DFT results

Q: What does r2SCAN give for TiNbAlC (P6$_3$mc)?
A: The elastic constant C$_{11}$ is 340 GPa, the elastic constant C$_{12}$ is 87.6 GPa, the elastic constant C$_{13}$ is 92.1 GPa, the elastic constant C$_{33}$ is 295 GPa and the elastic constant C$_{44}$ is 133 GPa.